orthorhombic intermetallic Hf₄AgIn (#65); r2SCAN meta-GGA (remark: metallic, and in good metals electrons carry most of the heat); bulk over shear modulus: 2.50; longitudinal sound speed: 3.63 km/s; transverse sound speed: 1.85 km/s; mean sound speed: 2.07 km/s; Debye temperature: 223 K; minimum lattice thermal conductivity: 0.53 W/(m K)
monoclinic Mg₇Si₈O₂₂(O₂) (#12); r2SCAN meta-GGA; bulk over shear modulus: 1.89; longitudinal sound speed: 7.43 km/s; transverse sound speed: 4.14 km/s; mean sound speed: 4.61 km/s; Debye temperature: 606 K; minimum lattice thermal conductivity: 1.7 W/(m K)
C6H8Cl2O4Pb2 (P21/c); r2SCAN+rVV10; bulk over shear modulus: 2.58; longitudinal sound speed: 3.52 km/s; transverse sound speed: 1.78 km/s; mean sound speed: 1.99 km/s; Debye temperature: 266 K; minimum lattice thermal conductivity: 0.79 W/(m K)
orthorhombic zinc nickel hafnium oxide ZnNiHfO₄ (#74); r2SCAN+U; bulk over shear modulus: 2.53; longitudinal sound speed: 5.83 km/s; transverse sound speed: 2.97 km/s; mean sound speed: 3.33 km/s; Debye temperature: 439 K; minimum lattice thermal conductivity: 1.3 W/(m K)
NiSnTe (Pmn21); r2SCAN meta-GGA (remark: metallic, and in good metals electrons carry most of the heat); bulk over shear modulus: 1.88; longitudinal sound speed: 4.34 km/s; transverse sound speed: 2.42 km/s; mean sound speed: 2.70 km/s; Debye temperature: 288 K; minimum lattice thermal conductivity: 0.66 W/(m K)
orthorhombic calcium tin arsenide Ca₅Sn₂As₆ (#55); r2SCAN+rVV10; bulk over shear modulus: 2.44; longitudinal sound speed: 4.18 km/s; transverse sound speed: 2.15 km/s; mean sound speed: 2.41 km/s; Debye temperature: 244 K; minimum lattice thermal conductivity: 0.55 W/(m K)
tetragonal intermetallic Y₂ScPt₄Ga₃ (#115); r2SCAN meta-GGA (remark: metallic, and in good metals electrons carry most of the heat); bulk over shear modulus: 4.54; longitudinal sound speed: 4.03 km/s; transverse sound speed: 1.66 km/s; mean sound speed: 1.88 km/s; Debye temperature: 210 K; minimum lattice thermal conductivity: 0.58 W/(m K)
monoclinic K₂Te₂O₅ (#14); r2SCAN meta-GGA; bulk over shear modulus: 1.83; longitudinal sound speed: 3.60 km/s; transverse sound speed: 2.03 km/s; mean sound speed: 2.25 km/s; Debye temperature: 256 K; minimum lattice thermal conductivity: 0.62 W/(m K)
tetragonal intermetallic SrIrAl₆ (#123); r2SCAN meta-GGA (remark: metallic, and in good metals electrons carry most of the heat); bulk over shear modulus: 1.73; longitudinal sound speed: 5.66 km/s; transverse sound speed: 3.24 km/s; mean sound speed: 3.60 km/s; Debye temperature: 396 K; minimum lattice thermal conductivity: 0.92 W/(m K)
orthorhombic zirconium rhodium nitride Zr₃RhN (#63); r2SCAN meta-GGA (remark: metallic, and in good metals electrons carry most of the heat); bulk over shear modulus: 2.25; longitudinal sound speed: 5.95 km/s; transverse sound speed: 3.14 km/s; mean sound speed: 3.52 km/s; Debye temperature: 408 K; minimum lattice thermal conductivity: 1.0 W/(m K)
B-type Eu₂O₃; r2SCAN meta-GGA; bulk over shear modulus: 2.28; longitudinal sound speed: 4.92 km/s; transverse sound speed: 2.59 km/s; mean sound speed: 2.90 km/s; Debye temperature: 352 K; minimum lattice thermal conductivity: 0.94 W/(m K) [measured: Eu2O3 (phase not stated): longitudinal speed of sound 5181 m/s (from Debye sound velocity with bulk modulus 147 GPa and density 7.42 g/cm3, nuclear resonant inelastic scattering), transverse speed of sound 2296 m/s (from Debye sound velocity with bulk modulus 147 GPa and density 7.42 g/cm3, nuclear resonant inelastic scattering)]
tetragonal intermetallic Ti₄CoIr (#123); r2SCAN meta-GGA (remark: metallic, and in good metals electrons carry most of the heat); bulk over shear modulus: 1.79; longitudinal sound speed: 5.89 km/s; transverse sound speed: 3.33 km/s; mean sound speed: 3.70 km/s; Debye temperature: 449 K; minimum lattice thermal conductivity: 1.2 W/(m K)